According to r2SCAN meta-GGA, LiLa(CN2)2 in P2_1/m has a magnetic moment per formula unit of 0.00 μB.
According to r²SCAN+rVV10, La5TcSn2 in Ibam has a total spin moment of 0.00 μB/formula unit.
According to r2SCAN meta-GGA, Na5Os3O12 in P31m has a magnetic moment of 1.0 μB/formula unit.
At the rev-vdW-DF2 level, CH2ClF in P2_1 shows a total spin moment of 0.00 μB per formula unit.
According to r²SCAN+rVV10, Ce3ScO4Br4 in Amm2 has a net magnetic moment of 0.00 μB per formula unit.
At the DFT-LDA level, Mn3Pd3SiGe2 in P-62m (remark: another spin order may be lower) shows a magnetic moment per formula unit of 9.18 μB.
According to r2SCAN meta-GGA, Hf6Zr2C in Pmn2_1 has a total magnetic moment per formula unit of 0.00 μB.
According to r2SCAN meta-GGA, LaYRhAl4Si2 in I4mm has a net moment per formula unit of 0.00 μB.
At the r2SCAN meta-GGA level, CsSnAs in P6_3mc shows a net moment per formula unit of 0.00 μB.
At the GGA-PBE level, C14 HfFe2 in P6_3/mmc shows a magnetic moment per formula unit of 3.01 μB.
At the r2SCAN meta-GGA level, Tl3VS4 in I-43m shows a net moment per formula unit of 0.00 μB.
According to r2SCAN meta-GGA, FeCo2Ni4Cu in Pmm2 (remark: another spin order may be lower) has a net magnetic moment of 9.07 μB/formula unit.